MoRu5 in Cm was studied in r²SCAN, where its cell volume V equals 165.8 Å³, its number of atoms in the cell equals 12 and its volume per atom equals 13.82 Å³.
TaRuCu₂ in P4/mmm was studied in GGA-PBE, where its cell volume V equals 55.87 Å³ and its number of atoms in the cell equals 4.
Within r2SCAN+rVV10, YbAgSe2 in P212121 is found to have a cell volume V of 382.7 Å³ and a number of formula units Z of 4.
Sc2Si in Pnma was studied in r²SCAN, where its cell volume V equals 245.4 Å³ and its number of atoms in the cell equals 12.